At the DFT (r2SCAN) level, AlGaSSe2 (#25) (2:2 superlattice) (remark: doubtful) shows a CBM effective mass of 0.57 m_0.
At the r2SCAN+rVV10 with HSE06 band edges level, tetragonal AlGaAs2(100) [zincblende (110)] on a cubic AlAs(110) substrate (remark: not checked against measurements) shows a valence band lineup (AlGaAs2 measured from AlAs) of 0.33 eV and a conduction band lineup (AlGaAs2 measured from AlAs) of 0.10 eV.